CsAlTiO4 [R3m]; DFT (r2SCAN); unit cell volume (hexagonal axes, Z = 6): 833.3 Å³
intermetallic Nd2LuPt2 [R-3]; DFT (r2SCAN); unit cell volume (hexagonal axes, Z = 9): 1134 Å³
intermetallic Ba6In4Pb [P4/mmm]; DFT (r2SCAN); unit cell volume (11 atoms): 464.0 Å³
ReS3SeV [P3m1]; PBE+D3(BJ); unit cell volume (6 atoms): 103.9 Å³
NaRuO3 [R-3c]; DFT-PBEsol (remark: not the ground state; doubtful); unit cell volume (hexagonal axes): 320.3 Å³; number of atoms in the cell: 30
bismuth antimonide Bi7Sb [R3m]; DFT (r2SCAN); unit cell volume (hexagonal axes, Z = 3): 871.0 Å³
AlB3N4 [Imm2]; PBE+D3(BJ); unit cell volume: 164.5 Å³; number of atoms in the cell: 16
Al4As2PSb [I-4]; SevenNet-0+D3(BJ) (machine-learned potential); unit cell volume: 373.1 Å³; number of formula units Z: 2
intermetallic KLaSn [Pnma]; DFT (r2SCAN); unit cell volume: 470.6 Å³; number of formula units Z: 4
titanium niobium selenide TiNb3Se6 [P6322]; r2SCAN+rVV10; unit cell volume (20 atoms): 408.0 Å³; volume per atom: 20.40 Å³
intermetallic CaBi2 [Cmcm]; DFT-PBE; unit cell volume: 377.5 Å³; number of formula units Z: 4
CGeTa2 [P-4m2]; DFT-PBEsol; unit cell volume: 73.83 Å³; number of formula units Z: 1; volume per atom: 18.46 Å³
PbS2SeSn2 [Cmc21]; PET-MAD-S 1.6 (machine-learned potential); unit cell volume (Z = 4): 687.3 Å³
CaPbHf2O6 [Imm2]; SevenNet-0 (machine-learned potential); unit cell volume: 272.1 Å³; number of atoms in the cell: 20; volume per atom: 13.61 Å³
intermetallic ZrMo [P4/nmm]; rev-vdW-DF2; unit cell volume (Z = 2): 74.83 Å³
AlMgO5P [P21/c]; DFT (r2SCAN); unit cell volume (Z = 4): 396.6 Å³
CuSSb [Pnma]; HISS; unit cell volume (Z = 4): 272.4 Å³; volume per atom: 22.70 Å³
O29Sc6Si10 [P-1]; DFT (r2SCAN); unit cell volume (Z = 1): 511.2 Å³
Ruddlesden-Popper strontium orthostannate [I4/mmm]; DFT (r2SCAN); unit cell volume: 208.9 Å³; number of formula units Z: 2
Cs2AcBr5 [Cmcm]; r2SCAN+rVV10; unit cell volume: 1335 Å³; number of formula units Z: 4
LN [C2/m]; SevenNet-l3i5 (machine-learned potential); unit cell volume: 259.0 Å³; number of formula units Z: 4
Eu4Pt [P2/m]; PET-OMat-S (machine-learned potential); unit cell volume: 197.9 Å³; number of atoms in the cell: 5
AsB6P2Sb3 [P3m1]; DFT (LDA); unit cell volume: 175.1 Å³; number of formula units Z: 1; volume per atom: 14.59 Å³
cadmium mercury selenide CdHgSe2 [R3m]; DFT (r2SCAN); unit cell volume (hexagonal axes): 351.6 Å³; number of formula units Z: 3
rutile stannic oxide; PET-OMAD-S (machine-learned potential); unit cell volume (Z = 2): 73.08 Å³; volume per atom: 12.18 Å³
Se2Sn3Te [P-3m1]; DFT-PBEsol; unit cell volume (Z = 1): 165.9 Å³
cotunnite-type SrH2 [Pnma]; DFT (r2SCAN); unit cell volume (Z = 4): 178.0 Å³
cesium tetrachlorocobaltate(II) [Pnma]; r2SCAN+U+rVV10; unit cell volume: 899.6 Å³; number of formula units Z: 4; volume per atom: 32.13 Å³
hcp elemental silver; SCC-DFTB (tight binding); unit cell volume: 38.59 Å³; number of atoms in the cell: 2
sodium tetraiodoaluminate [Pnna]; DFT (r2SCAN); unit cell volume (24 atoms): 1029 Å³
tripotassium vanadate [P213]; DFT (r2SCAN); unit cell volume: 564.2 Å³; number of atoms in the cell: 32
intermetallic Pt3Al4 [R-3m]; MS-PBEl; unit cell volume (hexagonal axes): 324.8 Å³; number of formula units Z: 3